* BaCa₂Ga₂ (I4/mmm, No. 139): r2SCAN convex hull distance ΔE_hull 85 meV/atom, atomization energy per atom 2.73 eV atom⁻¹, total density of states (TDOS) at EF 0.85 per eV per atom, bare Sommerfeld coefficient 10.00 mJ/(mol K²), crystal density 3.62 g cm⁻³
* Y₃Zr₃CuTe₂ (P6̄2m, No. 189): r2SCAN convex hull distance ΔE_hull 66 meV/atom, atomization energy per atom 4.90 eV atom⁻¹, total density of states (TDOS) at EF 0.76 per eV per atom, bare Sommerfeld coefficient 16.11 mJ/(mol K²), crystal density 6.48 g cm⁻³, formation enthalpy with spin-orbit coupling -0.693 eV atom⁻¹
* Fe2Co3 (C2/m): r2SCAN convex hull distance ΔE_hull 66 meV/atom, atomization energy per atom 4.81 eV atom⁻¹, total density of states (TDOS) at EF 0.58 per eV per atom, bare Sommerfeld coefficient 6.90 mJ/(mol K²), crystal density 8.48 g cm⁻³
* dimolybdenum trioxide (Mo2O3) (R3̄c, No. 167): PBEsol+DMFT Sommerfeld coefficient 1.235 mJ/(mol K²)
* Pa₃UO₈ (R3̄m, No. 166): r2SCAN atomization energy per atom 7.76 eV atom⁻¹, total density of states (TDOS) at EF 0.46 per eV per atom, bare Sommerfeld coefficient 13.1 mJ/(mol K²), crystal density 10.74 g cm⁻³, formation enthalpy with spin-orbit coupling -3.826 eV atom⁻¹
* Sc₂O₂Se (P3̄m1, No. 164): PBEsol 298.15 K entropy 104.95 J/(mol K)
* SiPN₃ (Pna2₁, No. 33): first-order quasi-harmonic phonons in HSE06 (with r²SCAN's k-mesh correction) coefficient of linear thermal expansion αL at 300 K, averaged over directions (HSE06 hybrid functional) 0.9 ppm/°C, linear expansion coefficient α averaged over 300–1000 K with the HSE06 hybrid functional 2.3 ppm/°C, Grüneisen γ (300 K, HSE06) 0.21, thermal pressure coefficient γV at 300 K calculated with HSE06 0.40 MPa/K, B_Reuss at 300 K from HSE06 151.7 GPa, specific heat at constant pressure at 300 K calculated with HSE06 66.0 J/(mol K)
* Zr₀.₆₆Si₀.₁₅Al₀.₁Ti₀.₀₉Ox glass: r²SCAN+rVV10 (remark: a learned potential made the glass) vibrational entropy at 300 K 2.08 k_B per atom, vibrational zero-point energy 76.5 meV/atom
* La3Rh4Zn7 (C2/m): r2SCAN convex hull distance ΔE_hull 72 meV/atom, atomization energy per atom 3.70 eV atom⁻¹, total density of states (TDOS) at EF 0.45 per eV per atom, bare Sommerfeld coefficient 15.0 mJ/(mol K²), crystal density 8.20 g cm⁻³
* Ba₂NiGe (R3m, No. 160): PBEsol+DMFT Sommerfeld coefficient 6.432 mJ/(mol K²)
* LaPdGa (Pnma, No. 62): r2SCAN convex hull distance ΔE_hull 0.0 meV/atom, atomization energy per atom 4.51 eV atom⁻¹, total density of states (TDOS) at EF 0.45 per eV per atom, bare Sommerfeld coefficient 3.18 mJ/(mol K²), crystal density 8.03 g cm⁻³
* SrZnC (C2/m): r2SCAN convex hull distance ΔE_hull 55 meV/atom, atomization energy per atom 3.78 eV atom⁻¹, total density of states (TDOS) at EF 0.40 per eV per atom, bare Sommerfeld coefficient 2.85 mJ/(mol K²), crystal density 4.11 g cm⁻³
* Ca₃Pd₄In₄ (Immm, No. 71): r2SCAN convex hull distance ΔE_hull 36 meV/atom, atomization energy per atom 3.64 eV atom⁻¹, total density of states (TDOS) at EF 0.43 per eV per atom, bare Sommerfeld coefficient 11.2 mJ/(mol K²), crystal density 6.79 g cm⁻³
* TaRuCoAl (Pmmm, No. 47): PBEsol+DMFT Sommerfeld coefficient 14.076 mJ/(mol K²)
* ScIn (Cmcm, No. 63): r2SCAN convex hull distance ΔE_hull 119 meV/atom, atomization energy per atom 3.65 eV atom⁻¹, total density of states (TDOS) at EF 0.67 per eV per atom, bare Sommerfeld coefficient 3.14 mJ/(mol K²), crystal density 5.72 g cm⁻³
* Y7Co2Te2 (Imm2): r2SCAN convex hull distance ΔE_hull 14 meV/atom, atomization energy per atom 4.52 eV atom⁻¹, total density of states (TDOS) at EF 0.49 per eV per atom, bare Sommerfeld coefficient 12.6 mJ/(mol K²), crystal density 5.60 g cm⁻³, formation enthalpy with spin-orbit coupling -0.621 eV atom⁻¹
* NbPd12Zn3 (P4/mmm): r2SCAN convex hull distance ΔE_hull 49 meV/atom, atomization energy per atom 4.13 eV atom⁻¹, total density of states (TDOS) at EF 0.88 per eV per atom, bare Sommerfeld coefficient 33.1 mJ/(mol K²), crystal density 11.03 g cm⁻³
* Mg₈RuIr₂ (Immm, No. 71): r2SCAN convex hull distance ΔE_hull 71 meV/atom, atomization energy per atom 3.33 eV atom⁻¹, total density of states (TDOS) at EF 0.35 per eV per atom, bare Sommerfeld coefficient 9.0 mJ/(mol K²), crystal density 5.89 g cm⁻³, formation enthalpy with spin-orbit coupling -0.206 eV atom⁻¹
* tetragonal lanthanum oxide fluoride (LaOF): r2SCAN Cv (T = 50 K) 12.0 J/(mol K), Cv (T = 100 K) 33.3 J/(mol K), Cv (T = 200 K) 56.4 J/(mol K), Cv (T = 298 K) 65.1 J/(mol K), Cv (T = 600 K) 72.0 J/(mol K), Cv (T = 1000 K) 73.8 J/(mol K)
* Cr3Si-type trimolybdenum silicide (Mo3Si): PET-OMAD-S (machine-learned potential) frequency of the lowest Γ-point optical mode (negative values denote imaginary frequencies) 148.6 cm-1, αV/3 (300 K) 5.587 ppm/°C, mode-averaged Grüneisen parameter at T = 300 K 1.609, constant-pressure heat capacity (Cp) at 300 K 89.92 J/(mol K), 298.15 K entropy 97.96 J/(mol K); vs experiment: linear thermal expansion coefficient = 6.98 10⁻⁶/K (A15, 298 to 1273 K), heat capacity = 93.12 J/(mol K) (295.99 K), standard entropy = 25.4 cal/(mol K) (298 K)
* BaMgPdAg (R3m): r2SCAN convex hull distance ΔE_hull 59 meV/atom, atomization energy per atom 3.11 eV atom⁻¹, total density of states (TDOS) at EF 0.34 per eV per atom, bare Sommerfeld coefficient 3.20 mJ/(mol K²), crystal density 5.83 g cm⁻³
* PbIF (P4/nmm): r²SCAN+rVV10 Cv (T = 50 K) 39.6 J/(mol K), Cv (T = 100 K) 58.8 J/(mol K), Cv (T = 200 K) 69.9 J/(mol K), Cv (T = 298 K) 72.3 J/(mol K), Cv (T = 600 K) 74.1 J/(mol K), Cv (T = 1000 K) 74.7 J/(mol K)
* TaGa₂Ge₂ (Pmma, No. 51): a learned potential, harmonic, at constant volume, without any electrons' part, on a structure that the potential relaxed and DFT didn't lattice specific heat Cv at 298 K (harmonic phonons, ML potential) 117.0 J/(mol K)
* BaCaPtAs₂ (Cmc2₁, No. 36): PET-MAD, harmonic, at constant volume, on a structure that the potential relaxed and DFT didn't lattice specific heat Cv at 298 K (harmonic phonons, ML potential) 120.5 J/(mol K)
* Fe2TaS3 (P21/m): r²SCAN+rVV10 convex hull distance ΔE_hull 158 meV/atom, atomization energy per atom 5.24 eV atom⁻¹, total density of states (TDOS) at EF 0.22 per eV per atom, bare Sommerfeld coefficient 3.12 mJ/(mol K²), crystal density 5.95 g cm⁻³, formation enthalpy with spin-orbit coupling -0.672 eV atom⁻¹
* ZrPd15In4 (P4/mmm): r2SCAN convex hull distance ΔE_hull 19 meV/atom, atomization energy per atom 4.40 eV atom⁻¹, total density of states (TDOS) at EF 0.59 per eV per atom, bare Sommerfeld coefficient 27.6 mJ/(mol K²), crystal density 11.14 g cm⁻³
* La₂W₂C₃ (P2₁/c, No. 14): r2SCAN convex hull distance ΔE_hull 0.0 meV/atom, atomization energy per atom 6.93 eV atom⁻¹, total density of states (TDOS) at EF 0.40 per eV per atom, bare Sommerfeld coefficient 6.51 mJ/(mol K²), crystal density 9.86 g cm⁻³, formation enthalpy with spin-orbit coupling -0.251 eV atom⁻¹
* NiCu (P6₃/mmc, No. 194): PBEsol+DMFT Sommerfeld coefficient 8.326 mJ/(mol K²)
* CsK₂MnCl₈ (P2/m, No. 10): r²SCAN+U+rVV10 convex hull distance ΔE_hull 57 meV/atom, total density of states (TDOS) at EF 0.04 per eV per atom, bare Sommerfeld coefficient 1.3 mJ/(mol K²), crystal density 2.85 g cm⁻³
* LaY₅S₆ (C2/m, No. 12): r2SCAN convex hull distance ΔE_hull 11 meV/atom, atomization energy per atom 5.81 eV atom⁻¹, total density of states (TDOS) at EF 0.48 per eV per atom, bare Sommerfeld coefficient 13.6 mJ/(mol K²), crystal density 4.92 g cm⁻³
* CaYAsSe (R3m, No. 160): r²SCAN+rVV10 Cv (T = 50 K) 28.8 J/(mol K), Cv (T = 100 K) 67.2 J/(mol K), Cv (T = 200 K) 89.6 J/(mol K), Cv (T = 298 K) 94.8 J/(mol K), Cv (T = 600 K) 98.4 J/(mol K), Cv (T = 1000 K) 99.2 J/(mol K)
* Ir₃RhAl₄ (I4/mmm, No. 139): PBEsol+DMFT Sommerfeld coefficient 6.032 mJ/(mol K²)